First-principles data

At the HISS level, a neutral vacancy on the N sublattice (site 2 of 3) in Hf2Mo4CN5 [C2] (36-atom supercell) shows a DOS near E_F (about ±0.4 eV) of 0.269 states/eV per atom.